Calculated properties

When Al2SiTe (I-42d) is calculated with hybrid DFT (HSE06), the theoretical band gap is 1.62 eV. We ran hybrid DFT (HSE06) on Ag$_{3}$InGa$_{2}$Se$_{6}$ (I-4) and found that its theoretical least direct gap is 1.26 eV. We ran r²SCAN+rVV10 on CaI2 (P-3m1) and found that its net moment is 0.00 μB/atom. When B$_{2}$PSb (R3m) is calculated with DFT (r2SCAN), the volume is 14.8 Å³/atom. When Fe$_{4}$Ni$_{15}$Ge (P4/mmm) is calculated with DFT (r2SCAN), the states at the Fermi level is 0.60 per eV per atom. When a (110)-oriented surface of Hf$_{2}$Ge (I4/mcm) (terminated by 2 Hf, with Hf beneath and, on the other side, Hf-terminated, with 2 Ge beneath) is calculated with DFT (r2SCAN), the mean surface energy is 2.54 J/m² and the mean tensile surface stress averaged over directions is 1.2 N/m. When ZrFeAs (Pnma) is calculated with DFT (r2SCAN), the mean Bader basin volume (Zr) is 14.5 Å³, the mean Bader basin volume (Fe) is 13.3 Å³ and the mean Bader basin volume (As) is 20.3 Å³. We ran hybrid DFT (HSE06) on a (10-12)-oriented surface of hexagonal Li$_{2}$O$_{2}$ (O-terminated, with Li beneath, from the bulk band edges) and found that its surface ionization energy is 6.27 eV. We ran hybrid DFT (HSE06) on ZnNiF4 (C2/c) and found that its theoretical least direct gap is 5.82 eV. When C$_{3}$H$_{9}$B$_{3}$Cl$_{9}$N$_{3}$Si$_{3}$ (R3c) is calculated with r²SCAN+SOC, the valence spin splitting is 0.00 meV and the conduction spin splitting is 0.00 meV. When LaNi$_{4}$Zn (P-6m2) is calculated with DFT (r2SCAN), the bulk modulus is 136 GPa. We ran r²SCAN+rVV10 on C12H7NO3 (P-1) and found that its mean Bader basin volume (C) is 10.0 Å³, its mean Bader basin volume (H) is 6.1 Å³, its mean Bader basin volume (O) is 15.9 Å³ and its mean Bader basin volume (N) is 7.2 Å³. We ran PET-OMAD-S (machine-learned potential) on Mg$_{4}$ZnCd$_{3}$Hg$_{4}$ (P-43m) and found that its volume is 23.1 Å³/atom. When CuAu-ordered AgInS$_{2}$ (temperature: 300) is calculated with r²SCAN+rVV10, the lattice thermal conductivity in its best direction at 300 K by the Boltzmann equation in r2SCAN is 1.39 W/(m K), the mean lattice thermal conductivity with one isotope of each element at 300 K by the Boltzmann equation in r2SCAN is 1.14 W/(m K), the share of the heat-carrying phonons' scattering that is by four-phonon collisions at 300 K by the Boltzmann equation in r2SCAN is 43.2 %, the free path beyond which half of the heat is carried at 300 K by the Boltzmann equation in r2SCAN is 5.6 nm, the lattice thermal conductivity along a at 300 K by the Boltzmann equation in r2SCAN is 1.39 W/(m K) and the lattice thermal conductivity along b at 300 K by the Boltzmann equation in r2SCAN is 1.39 W/(m K). When a (001)-oriented surface of NaMo$_{6}$Cl$_{13}$ (P-1) (Cl-terminated, with Cl and Cl beneath, from the bulk band edges) is calculated with hybrid DFT (HSE06), the surface electron affinity is 3.04 eV. When double perovskite NiMnIn$_{2}$O$_{6}$ is calculated with r²SCAN+U, the energy of formation is -1.75 eV/atom. We ran evGW0@r²SCAN on Ba2Sr2P2O (I4/mmm) (+2% biaxial strain in the (001) plane) and found that its theoretical band gap is 1.50 eV. When Sn$_{3}$Ge$_{4}$C (P3m1) (pressure: 3 GPa) is calculated with rev-vdW-DF2, the density of states within about 0.2 eV of the Fermi level is 0.095 states/eV per atom. We ran DFT (r2SCAN) on Mg$_{3}$Ir$_{4}$Ge$_{4}$ (Immm) and found that its permittivity at 633 nm (ε1) is 2.3 and its permittivity at 633 nm (ε2) is 17. We ran r²SCAN+rVV10 on a random alloy of Ge0.867Ru0.133Te (R3m) and found that its mixing energy is 9.0 meV/atom, its interaction parameter is 0.155 eV per shared site, its net spin moment is 0.00 μB/atom, its density is 6.62 g/cm³ and its volume above Vegard's law is -2.2 %. We ran r²SCAN+rVV10 on ordered Mg$_{0.5}$Hg$_{0.5}$Te (R3m) and found that its bulk modulus is 41 GPa. We ran DFT (r2SCAN) on HfRhAu2 (Pmmn) and found that its interband ε2 (3 eV) is 19 and its interband ε2 (5 eV) is 10. We ran DFT (r2SCAN) on ordered LaCoSi$_{1.5}$Ge$_{1.5}$ (Pmn2$_{1}$) ((2+2) SL) and found that its volume is 17.6 Å³/atom. When Cu$_{2}$CdSiS$_{4}$ (010) [Pmn2$_{1}$] on a FeSi$_{2}$ (110) [Cmce] substrate is calculated with r²SCAN+rVV10, the work of separation is 1.14 J/m², the shortest distance across is 2.32 Å and the interface dipole is -0.55 eV. When MoS2 (R-3m) (on the lattice of HfS2) is calculated with rVV10 (remark: doubtful), the mean distance to the nearest neighbour is 2.510 Å and the mean distance from the Mo site to its 6 nearest neighbours is 2.510 Å. We ran r²SCAN+U on 6H-perovskite Ba$_{3}$NiRu$_{2}$O$_{9}$ and found that its rms displacement along one axis at 0 K (Ba) is 0.036 Å, its rms displacement along one axis at 0 K (Ni) is 0.039 Å, its rms displacement along one axis at 0 K (Ru) is 0.031 Å and its rms displacement along one axis at 0 K (O) is 0.059 Å. When a (42-1)-oriented surface of monoclinic Gd$_{2}$MoO$_{6}$ is calculated with r²SCAN+U+rVV10, the surface ionization energy is 6.33 eV. When a (010)-oriented surface of ZrTa$_{2}$C (Cmmm) (Ta-terminated, with ZrC beneath) is calculated with DFT (r2SCAN), the tensile surface stress averaged over directions is 1.7 N/m. When F on O's site in CaAl2O4 (P21/c) (site 4e at 0.49 0.66 0.56, in the growth that favours it most) is calculated with r²SCAN with HSE06 band edges, the formation energy with Fermi level in mid gap is -0.19 eV. When a (100)-oriented surface of Ti$_{2}$Pt$_{2}$Pd (P4/mbm) (film thickness 7.3 Å) is calculated with DFT-PBEsol, the surface energy is 2.36 J/m2. When a (112)-oriented surface of InVO$_{4}$ (I4$_{1}$/a) is calculated with DFT (r2SCAN), the surface energy is 0.83 J/m2. We ran DFT (r2SCAN) on V$_{5}$W$_{4}$Pd (P4/mmm) and found that its energy of formation is -0.08 eV/atom.